With r2SCAN, we obtain for orthorhombic yttrium tungstate (Pbcn, #60) a volume of the conventional unit cell (68 atoms) of 1434 Å³ and a volume per atom of 21.09 Å³.